DFT results

Within DFT (r2SCAN), Fe3GaGe2 (P6/mmm) is found to have a mean vibrational wavenumber of the Fe sublattice of 237 cm^-1, a mean vibrational wavenumber of the Ga sublattice of 164 cm^-1 and a mean vibrational wavenumber of the Ge sublattice of 165 cm^-1.